Computed values

crystal, symmetry, case, method, result, experimental value
hexagonal Be4KSbO7, P63mc, -, the RPA on the volume (on PBEsol's orbitals), V_RPA 8.97 A^3/atom, -
tetragonal BaTl3Cl5, I4/mmm, -, DFT (r2SCAN), calculated electronic band gap 3.48 eV, -
cubic NiHfGe, F-43m, (001) plane strained biaxially by -3.6%, DFT-PBEsol, volume per atom 15.4 A^3/atom, -
hexagonal YSeH, P-6m2, [11-20] axis strained uniaxially by +2.4%, DFT (r2SCAN), strain energy E_s 4.503 meV atom⁻¹; uniaxial stress (tension positive) 3.612 GPa, -
KGdZnS3, Cmcm, -, DFT-PBE, density 3.83 g/cm3; E_compound − E_competing phases 21 meV atom⁻¹; crystal binding energy relative to isolated atoms 3.99 eV/atom, -
hexagonal InMg2RbCl6, P63/mmc, -, HSE06+D3, calculated E_g^dir 5.00 eV; density 3.08 g/cm3; E_compound − E_competing phases 6 meV atom⁻¹, -
tetragonal InAuTe2, I-42d, -, HSE06 with spin-orbit coupling, "HSE06 band gap including spin–orbit coupling 0.00 eV; E_inv (HSE06, negative for inverted bands) -0.19 eV; topological gap (HSE06) 0.00 eV", -
orthorhombic ordered NbMo0.5W0.5SSe3, Pmm2, (1+1) SL, rVV10, N(E) within ~0.4 eV of E_F 0.468 states/eV per atom, -
monoclinic GeAs, C2/m, "sheet, 1 layer", SevenNet-l3i5+D3(BJ) (machine-learned potential), cleaving energy 0.50 J/m2, -
moissanite-6H (SiC), -, (0001) plane strained biaxially by +3%, HSE06@PBE, calculated E_g^dir 4.134 eV, "unstrained SiC (cubic, F-43m): smallest direct gap 6.0 eV (300 K)"
NbO2I, P4mm, -, hybrid DFT (HSE06), calculated E_g^dir 2.28 eV, -
tetragonal Bi4RuI2, I4/m, -, r²SCAN+rVV10, formation enthalpy -0.22 eV/atom, -